Crystal & Space group & Case & Functional & Remark & Result \\
\hline
Ca2Pd2Au & Immm & - & r2SCAN & - & elastic constant (C11) 140 GPa; elastic constant (C12) 92.7 GPa; elastic constant (C13) 36.3 GPa; elastic constant (C22) 122 GPa; elastic constant (C23) 46.0 GPa; elastic constant (C33) 106 GPa \\
beta-SnSe & Cmcm & Sn on Se's site & r2SCAN+rVV10 with HSE06 band edges & By its imaginary polar vibration the perfect crystal would distort at 0 K, and these numbers are for the undistorted form & relaxation energy (hole capture at charge -1) 0.15 eV; mean phonon energy (hole capture at charge -1) 13 meV; lower bound on the Huang Rhys factor (hole capture at charge -1) 11.4 \\
silver sulfide & P4/nmm & - & r2SCAN & - & largest Pockels coefficient 0.00 pm/V; largest n3r 0.00 pm/V; largest n3r over the permittivity along the field 0.00 pm/V \\
Y2ZnIn3 & P63/mmc & - & r2SCAN & - & states at the Fermi level 0.43 per eV per atom \\